Formula	Space group	Method	Result
SnGeSi4	Imm2	PBEsol	unit cell volume 271.0 Å³; number of atoms in the cell 12
MgZnTe2	Pmn21	AM05	unit cell volume 246.9 Å³; number of formula units Z 2